* Ba4RhSbO8 (Cmmm), N on O's site, site 8o at 0.25 0 0.26, in the growth that favours it most: r²SCAN with HSE06 band edges formation energy with Fermi level in mid gap 2.87 eV
* rhombohedral MgLa2SiO6 (R-3), (0001)-plane biaxial strain: -3.6%: PBEsol0 calculated smallest direct gap 5.779 eV
* GaN, F–Fe complex (F_N–Fe_Ga): r2SCAN binding energy (positive if they attract) (F_N(+2) + Fe_Ga(0) → F_N–Fe_Ga(+2)) 0.07 eV, binding energy (positive if they attract) (F_N(+2) + Fe_Ga(-1) → F_N–Fe_Ga(+1)) 1.83 eV
* C13H10ClFO3S2 (P-1): r²SCAN+rVV10 mean Bader basin volume (C) 8.9 Å³, mean Bader basin volume (H) 6.4 Å³, mean Bader basin volume (O) 16.8 Å³, mean Bader basin volume (S) 23.4 Å³, mean Bader basin volume (Cl) 28.9 Å³, mean Bader basin volume (F) 15.8 Å³
* monoclinic NiPd2 (C2/m): r2SCAN elastic constant (C11) 250 GPa, elastic constant (C12) 116 GPa, elastic constant (C13) 147 GPa, elastic constant (C22) 274 GPa, elastic constant (C23) 141 GPa, elastic constant (C33) 237 GPa
* monoclinic Ca2AgSbSe4 (P2/m): r²SCAN+rVV10 electron mass (along b) 0.15 m_e, electron mass (at 11° from [101]) 0.43 m_e, electron mass (at 10° from [10−1]) 0.69 m_e
* Fe6CoRh4Ga (Pmmm): r2SCAN volume 12.9 Å³/atom
* tetragonal PrFe2B2 (I4/mmm): r²SCAN+DMFT at 600 K with a fixed double counting, paramagnetic (remark: 4f levels left out; 4f moments left out) paramagnet's gap by DMFT 0.0 eV, instantaneous local moment by DMFT 1.808 μB, lasting local moment by DMFT 0.55 μB